First-principles data

CaZrGeO5 in P-1, hydrogen in an interstitial position (H(i))
functional: HSE06
transition level above valence band (+1/-1): 4.44 eV
transition level below conduction band (+1/-1): 1.22 eV

brownmillerite-type Sr2In2O5, substitutional nitrogen impurity at the oxygen site (N(O)), 4b site (0.25, 0.62, 0.39)
functional: r2SCAN with HSE06 band edges
transition level above valence band (0/-1): 0.91 eV
transition level below conduction band (0/-1): 1.40 eV

Ba4Ta2O9 in P6_3/m, substitutional lanthanum impurity at the barium site (La(Ba)), 2b site (0, 0, 0)
functional: r2SCAN with HSE06 band edges
remark: further charges may be stable
transition level above valence band (+1/0): 4.79 eV
transition level below conduction band (+1/0): 0.80 eV

zinc-blende InAs, substitutional silicon impurity at the arsenic site (Si(As))
functional: r2SCAN+rVV10 with HSE06 band edges
transition level above valence band (0/-1): 0.02 eV
transition level below conduction band (0/-1): 0.40 eV
experimental value: InAs (F-43m): defect level above the valence band = 0.02 eV (for Si, acceptor)

Al4SnSe7 in Pc, substitutional nitrogen impurity at the selenium site (N(Se)), 2a position with (x, y, z) = (0.21, 0.24, 0.93)
functional: HSE06
remark: further charges may be stable
transition level above valence band (0/-1): 0.47 eV
transition level below conduction band (0/-1): 2.74 eV

a-Al28.57Mg14.29O57.14, fluorine in an interstitial position (F(i)), site-averaged
functional: HSE06
remark: this method failed its lab check; a learned potential made the glass
transition level above valence band (0/-1): 0.86 eV
transition level below conduction band (0/-1): 4.32 eV

KZn4P3 in R-3m, substitutional oxygen impurity at the phosphorus site (O(P)), on the 6c site with fractional coordinates (0, 0, 0.27)
functional: HSE06
remark: further charges may be stable
transition level above valence band (+1/-1): 1.10 eV
transition level below conduction band (+1/-1): 0.09 eV

AgZn2GaO4 in I-42m, silver vacancy (V(Ag))
functional: r2SCAN with HSE06 band edges
remark: further charges may be stable
transition level above valence band (0/-1): 0.84 eV
transition level below conduction band (0/-1): 0.81 eV

sapphire (Al2O3), defect pair of a substitutional nitrogen impurity at the oxygen site and a substitutional calcium impurity at the aluminum site (N(O)–Ca(Al))
functional: PBE0
remark: the host may rearrange around Ca_Al–N_O(+2)
transition level above valence band (+2/0): 2.40 eV

BeO in P42/mnm, Be vacancy
functional: r2SCAN with HSE06 band edges
transition level above valence band (-1/-2): 3.42 eV
transition level below conduction band (-1/-2): 5.72 eV

wurtzite ZnO, defect pair of the zinc vacancy and a substitutional nitrogen impurity at the oxygen site (V(Zn)–N(O))
functional: HSE06
remark: N_O–v_Zn can rearrange into a lower defect
transition level above valence band (+1/-2): 1.83 eV
transition level below conduction band (+1/-2): 0.70 eV

Sr2V2O7 in C2/m, O vacancy, site 2c at 0 0 0.5
functional: HSE06
remark: further charges may be stable
transition level above valence band (+2/+1): 3.65 eV
transition level below conduction band (+2/+1): 1.25 eV
transition level above valence band (+1/0): 4.26 eV
transition level below conduction band (+1/0): 0.63 eV

ekanite (Ca2ThSi8O20), substitutional aluminum impurity at the silicon site (Al(Si))
functional: HSE06
transition level above valence band (0/-1): 1.51 eV
transition level below conduction band (0/-1): 5.28 eV

CaCrO4 in I41/amd, interstitial H
functional: HSE06
transition level above valence band (+1/0): 2.17 eV
transition level below conduction band (+1/0): 1.52 eV

Ge2ON2 in Cmc2_1, oxygen vacancy (V(O))
functional: HSE06
transition level above valence band (+2/0): 1.18 eV
transition level below conduction band (+2/0): 3.25 eV

In3AsP2 in Cc, phosphorus vacancy (V(P)), 4a position with (x, y, z) = (0.38, 0.42, 0.13)
functional: r2SCAN+rVV10 with HSE06 band edges
remark: further charges may be stable
transition level above valence band (+1/-1): 0.73 eV
transition level below conduction band (+1/-1): 0.33 eV

Rb2Li14Pb3O14 in Immm, substitutional chromium impurity at the lithium site (Cr(Li)), 8l site at (0, 0.35, 0.27)
functional: HSE06
remark: further charges may be stable
transition level above valence band (+4/+3): 0.04 eV
transition level below conduction band (+4/+3): 3.39 eV
transition level above valence band (+3/+2): 2.15 eV
transition level below conduction band (+3/+2): 1.28 eV
transition level above valence band (+2/0): 2.78 eV
transition level below conduction band (+2/0): 0.64 eV

cubic Zn2Ti3O8, zinc-on-titanium antisite defect (Zn(Ti))
functional: DD-RSH-CAM
remark: further charges may be stable
transition level above valence band (0/-1): 1.57 eV
transition level below conduction band (0/-1): 4.24 eV
transition level above valence band (-1/-2): 1.70 eV
transition level below conduction band (-1/-2): 4.11 eV

TlCuThSe3 in Cmcm, thorium vacancy (V(Th))
functional: HSE06
transition level above valence band (0/-3): 0.68 eV
transition level below conduction band (0/-3): 1.58 eV
transition level above valence band (-3/-4): 0.84 eV
transition level below conduction band (-3/-4): 1.42 eV

Li4InAsO6 in C2, Li vacancy, site 2a at 0 0.29 0
functional: r2SCAN with HSE06 band edges
remark: further charges may be stable
transition level above valence band (0/-1): 1.32 eV
transition level below conduction band (0/-1): 3.58 eV

HgCd3Se4 in P-43m, selenium vacancy (V(Se))
functional: HSE06
remark: further charges may be stable
transition level above valence band (+2/0): 1.00 eV
transition level below conduction band (+2/0): 0.06 eV

MgGa2GeN4 in I-42m, substitutional cerium impurity at the magnesium site (Ce(Mg))
functional: r2SCAN with HSE06 band edges
remark: further charges may be stable
transition level above valence band (+2/+1): 1.61 eV
transition level below conduction band (+2/+1): 1.81 eV

orthorhombic AgGaS2, silver self-interstitial (Ag(i))
functional: r2SCAN with HSE06 band edges
transition level above valence band (+1/0): 2.35 eV
transition level below conduction band (+1/0): 0.03 eV

Mg2SiO4 in Fd-3m, F on O's site
functional: HSE06
transition level above valence band (+1/0): 5.60 eV
transition level below conduction band (+1/0): 1.39 eV
transition level above valence band (0/-1): 5.61 eV
transition level below conduction band (0/-1): 1.37 eV